First-principles data

Calculations on a substitutional scandium impurity at the magnesium site (ScMg) in antifluorite Mg2Sn with r2SCAN with HSE06 band edges yield a (+1/0) defect level above the top of the valence band of 0.13 eV and a (+1/0) defect level below the bottom of the conduction band of 0.06 eV.
Calculations on PtF4 [Fdd2] with r2SCAN meta-GGA yield an elastic tensor component C44 of 21.2 GPa, an elastic tensor component C55 of 14.3 GPa and an elastic tensor component C66 of 40.8 GPa.
With PBEsol+U, we obtain for O6Pb2SnTi [P4mm, #99] (remark: doubtful) an electron effective mass of 0.53 m0.
Calculations on C6H10O3 [P32] with r2SCAN+rVV10 yield a H–O nearest-neighbor distance of 0.98 Å, a C–H nearest-neighbor distance of 1.09 Å, a C–O nearest-neighbor distance of 1.21 Å and a nearest-neighbour spacing d(C–C) of 1.51 Å.
Calculations on chalcopyrite InGaP2 [I-42d] with r2SCAN meta-GGA yield a VB1–VB2 splitting of 0.00 eV.
With HISS, we obtain for Al3Nb [P4/mmm, #123] a theoretical energy gap of 0.0 eV. As measured, Al3Nb (tI8 (Al3Ti type), I4/mmm) has a band gap of 0 eV (a metal, no gap).
With r2SCAN+rVV10, we obtain for AuBi4Pd [I4/mcm, #140] an average interband contribution to Im(ε) in the 800–2500 nm range of 63.
With HSE06 hybrid DFT, we obtain for Ag3F6Rh [C2/m, #12] a clamped-ion dielectric permittivity ε(∞) of 3.20, a refraction index of 1.79, a linear birefringence of 0.056, an optical reflectivity at photon energies below Eg of 0.080 and a clamped-ion polarisability of 13.9 Å³ per formula unit.